HSE06 + SOC predicts that p-type carriers in dmitryivanovite (monocalcium aluminate) (remark: The holes are so heavy that they may hop rather than move in bands, which the calculation assumes) has a S at carrier concentration 1e+18 cm⁻³ and T = 900 K of 878 μV/K, a S at carrier concentration 1e+19 cm⁻³ and T = 900 K of 680 μV/K, a S at carrier concentration 1e+20 cm⁻³ and T = 900 K of 482 μV/K and a S at carrier concentration 1e+21 cm⁻³ and T = 900 K of 285 μV/K.

r2SCAN + SOC predicts that holes in RbSc(SeO3)2 (P63mc) has a S at carrier concentration 1e+18 cm⁻³ and T = 900 K of 789 μV/K, a S at carrier concentration 1e+19 cm⁻³ and T = 900 K of 591 μV/K, a S at carrier concentration 1e+20 cm⁻³ and T = 900 K of 392 μV/K and a S at carrier concentration 1e+21 cm⁻³ and T = 900 K of 197 μV/K.

r2SCAN + SOC gives electrons in HgZnSeS (R3m) (remark: The undoped crystal's own electrons and holes change the coefficient by 10 μV/K or more up to 10¹⁸ per cm³ at 900 K, and the second set's often at heavier doping and lower temperature too. Those values hang on the gap, and on giving electrons and holes the same relaxation time. r2SCAN usually makes a gap too narrow. HSE06 gives these bands a gap of 1.18 eV) a S at carrier concentration 1e+18 cm⁻³ and T = 900 K of -285 μV/K and a S at carrier concentration 1e+19 cm⁻³ and T = 900 K of -157 μV/K.

HSE06 + SOC predicts that electrons in CH3CsN2O (P212121) has a S at carrier concentration 1e+18 cm⁻³ and T = 900 K of -620 μV/K, a S at carrier concentration 1e+19 cm⁻³ and T = 900 K of -422 μV/K, a S at carrier concentration 1e+20 cm⁻³ and T = 900 K of -233 μV/K and a S at carrier concentration 1e+21 cm⁻³ and T = 900 K of -89 μV/K.

r2SCAN + SOC predicts that electrons in the conduction band of AsBa₆P₃ (R3) has a S at carrier concentration 1e+18 cm⁻³ and T = 900 K of -492 μV/K, a S at carrier concentration 1e+19 cm⁻³ and T = 900 K of -302 μV/K, a S at carrier concentration 1e+20 cm⁻³ and T = 900 K of -137 μV/K and a S at carrier concentration 1e+21 cm⁻³ and T = 900 K of -68 μV/K.

HSE06 + SOC predicts that holes in orpiment (As2S3) (P21/c) has a S at carrier concentration 1e+18 cm⁻³ and T = 900 K of 721 μV/K, a S at carrier concentration 1e+19 cm⁻³ and T = 900 K of 522 μV/K, a S at carrier concentration 1e+20 cm⁻³ and T = 900 K of 326 μV/K and a S at carrier concentration 1e+21 cm⁻³ and T = 900 K of 145 μV/K.

HSE06 + SOC gives electrons in the conduction band of Ca₃P₄ (Fdd2) a S at carrier concentration 1e+18 cm⁻³ and T = 900 K of -690 μV/K, a S at carrier concentration 1e+19 cm⁻³ and T = 900 K of -492 μV/K, a S at carrier concentration 1e+20 cm⁻³ and T = 900 K of -296 μV/K and a S at carrier concentration 1e+21 cm⁻³ and T = 900 K of -117 μV/K.

HSE06 + SOC gives p-type carriers in zinc-blende cadmium telluride (F4̄3m) a S at carrier concentration 1e+18 cm⁻³ and T = 900 K of 616 μV/K, a S at carrier concentration 1e+19 cm⁻³ and T = 900 K of 419 μV/K, a S at carrier concentration 1e+20 cm⁻³ and T = 900 K of 229 μV/K and a S at carrier concentration 1e+21 cm⁻³ and T = 900 K of 89 μV/K.

HSE06 + SOC gives electrons in the conduction band of copper germanium selenide (Cu₂GeSe₃) (Cc) a S at carrier concentration 1e+18 cm⁻³ and T = 900 K of -162 μV/K, a S at carrier concentration 1e+19 cm⁻³ and T = 900 K of -232 μV/K and a S at carrier concentration 1e+20 cm⁻³ and T = 900 K of -164 μV/K.

r2SCAN + SOC gives p-type carriers in CaPtSi₃ (I4mm) (remark: The undoped crystal's own electrons and holes change the coefficient by 10 μV/K or more up to 10²¹ per cm³ at 300 K, up to 10²¹ at 600 K and up to 10²¹ at 900 K, and the second set's often at heavier doping and lower temperature too. Those values, of which some even have their sign reversed, hang on the overlap, and on giving electrons and holes the same relaxation time) a S at carrier concentration 1e+18 cm⁻³ and T = 900 K of -4 μV/K, a S at carrier concentration 1e+19 cm⁻³ and T = 900 K of -4 μV/K, a S at carrier concentration 1e+20 cm⁻³ and T = 900 K of -4 μV/K and a S at carrier concentration 1e+21 cm⁻³ and T = 900 K of -3 μV/K.

HSE06 + SOC predicts that p-type carriers in BaBr₆Th (Pmma) has a S at carrier concentration 1e+18 cm⁻³ and T = 900 K of 748 μV/K, a S at carrier concentration 1e+19 cm⁻³ and T = 900 K of 549 μV/K, a S at carrier concentration 1e+20 cm⁻³ and T = 900 K of 352 μV/K and a S at carrier concentration 1e+21 cm⁻³ and T = 900 K of 166 μV/K.

r2SCAN + SOC predicts that p-type carriers in Ba₃In₂P₄ (C2/c) has a S at carrier concentration 1e+18 cm⁻³ and T = 900 K of 630 μV/K, a S at carrier concentration 1e+19 cm⁻³ and T = 900 K of 434 μV/K, a S at carrier concentration 1e+20 cm⁻³ and T = 900 K of 247 μV/K and a S at carrier concentration 1e+21 cm⁻³ and T = 900 K of 109 μV/K.

r2SCAN + SOC gives p-type carriers in Cs₂H₄Pt (P4₂/mnm) (remark: The holes are so heavy that they may hop rather than move in bands, which the calculation assumes) a S at carrier concentration 1e+18 cm⁻³ and T = 900 K of 823 μV/K, a S at carrier concentration 1e+19 cm⁻³ and T = 900 K of 625 μV/K, a S at carrier concentration 1e+20 cm⁻³ and T = 900 K of 426 μV/K and a S at carrier concentration 1e+21 cm⁻³ and T = 900 K of 223 μV/K.

HSE06 + SOC predicts that p-type carriers in Ga₂PSb (I4̄2d) has a S at carrier concentration 1e+18 cm⁻³ and T = 900 K of 615 μV/K, a S at carrier concentration 1e+19 cm⁻³ and T = 900 K of 418 μV/K, a S at carrier concentration 1e+20 cm⁻³ and T = 900 K of 236 μV/K and a S at carrier concentration 1e+21 cm⁻³ and T = 900 K of 102 μV/K.

r2SCAN + SOC gives electrons in the conduction band of CuInS₃Sr (P2₁/m) (remark: The undoped crystal's own electrons and holes change the coefficient by 10 μV/K or more up to 10¹⁸ per cm³ at 900 K, and the second set's often at heavier doping and lower temperature too. Those values hang on the gap, and on giving electrons and holes the same relaxation time. r2SCAN usually makes a gap too narrow. HSE06 gives these bands a gap of 1.67 eV) a S at carrier concentration 1e+18 cm⁻³ and T = 900 K of -529 μV/K, a S at carrier concentration 1e+19 cm⁻³ and T = 900 K of -426 μV/K, a S at carrier concentration 1e+20 cm⁻³ and T = 900 K of -253 μV/K and a S at carrier concentration 1e+21 cm⁻³ and T = 900 K of -128 μV/K.

r2SCAN + SOC predicts that p-type carriers in Ba₄MgN₆Si₂ (Fddd) has a S at carrier concentration 1e+18 cm⁻³ and T = 900 K of 794 μV/K, a S at carrier concentration 1e+19 cm⁻³ and T = 900 K of 595 μV/K, a S at carrier concentration 1e+20 cm⁻³ and T = 900 K of 396 μV/K and a S at carrier concentration 1e+21 cm⁻³ and T = 900 K of 196 μV/K.

HSE06 + SOC gives p-type carriers in bismuth scandate (BiScO₃) (Pnma) a S at carrier concentration 1e+18 cm⁻³ and T = 900 K of 803 μV/K, a S at carrier concentration 1e+19 cm⁻³ and T = 900 K of 605 μV/K, a S at carrier concentration 1e+20 cm⁻³ and T = 900 K of 407 μV/K and a S at carrier concentration 1e+21 cm⁻³ and T = 900 K of 209 μV/K.

r2SCAN + SOC gives electrons in the conduction band of AlCOSc (R3̄m) (remark: The undoped crystal's own electrons and holes change the coefficient by 10 μV/K or more up to 10¹⁸ per cm³ at 600 K and up to 10¹⁹ at 900 K, and the second set's often at heavier doping and lower temperature too. Those values hang on the gap, and on giving electrons and holes the same relaxation time. r2SCAN usually makes a gap too narrow. HSE06 gives these bands a gap of 1.18 eV) a S at carrier concentration 1e+18 cm⁻³ and T = 900 K of -67 μV/K, a S at carrier concentration 1e+19 cm⁻³ and T = 900 K of -332 μV/K, a S at carrier concentration 1e+20 cm⁻³ and T = 900 K of -291 μV/K and a S at carrier concentration 1e+21 cm⁻³ and T = 900 K of -110 μV/K.

HSE06 + SOC predicts that p-type carriers in B2 ZnZr has a S at carrier concentration 1e+18 cm⁻³ and T = 900 K of 21 μV/K, a S at carrier concentration 1e+19 cm⁻³ and T = 900 K of 22 μV/K, a S at carrier concentration 1e+20 cm⁻³ and T = 900 K of 27 μV/K and a S at carrier concentration 1e+21 cm⁻³ and T = 900 K of 57 μV/K.

HSE06 + SOC predicts that holes in SrSnS3 (Pnma) has a S at carrier concentration 1e+18 cm⁻³ and T = 900 K of 714 μV/K, a S at carrier concentration 1e+19 cm⁻³ and T = 900 K of 516 μV/K, a S at carrier concentration 1e+20 cm⁻³ and T = 900 K of 318 μV/K and a S at carrier concentration 1e+21 cm⁻³ and T = 900 K of 126 μV/K.

r2SCAN + SOC predicts that electrons in the conduction band of Br₂F₁₀Ge (P2₁/c) has a S at carrier concentration 1e+18 cm⁻³ and T = 900 K of -733 μV/K, a S at carrier concentration 1e+19 cm⁻³ and T = 900 K of -535 μV/K, a S at carrier concentration 1e+20 cm⁻³ and T = 900 K of -337 μV/K and a S at carrier concentration 1e+21 cm⁻³ and T = 900 K of -148 μV/K.

r2SCAN + SOC gives electrons in the conduction band of BaLa₂O₅Pd (P4/mbm) (remark: The electrons are so heavy that they may hop rather than move in bands, which the calculation assumes) a S at carrier concentration 1e+18 cm⁻³ and T = 900 K of -838 μV/K, a S at carrier concentration 1e+19 cm⁻³ and T = 900 K of -640 μV/K, a S at carrier concentration 1e+20 cm⁻³ and T = 900 K of -441 μV/K and a S at carrier concentration 1e+21 cm⁻³ and T = 900 K of -238 μV/K.

r2SCAN + SOC gives electrons in Na4MgSi2Se6 (C2) a S at carrier concentration 1e+18 cm⁻³ and T = 900 K of -712 μV/K, a S at carrier concentration 1e+19 cm⁻³ and T = 900 K of -514 μV/K, a S at carrier concentration 1e+20 cm⁻³ and T = 900 K of -318 μV/K and a S at carrier concentration 1e+21 cm⁻³ and T = 900 K of -134 μV/K.

r2SCAN + SOC gives p-type carriers in AlB₆O₁₈ScSr₆ (R3̄) (remark: The holes are so heavy that they may hop rather than move in bands, which the calculation assumes) a S at carrier concentration 1e+18 cm⁻³ and T = 900 K of 868 μV/K, a S at carrier concentration 1e+19 cm⁻³ and T = 900 K of 670 μV/K, a S at carrier concentration 1e+20 cm⁻³ and T = 900 K of 472 μV/K and a S at carrier concentration 1e+21 cm⁻³ and T = 900 K of 272 μV/K.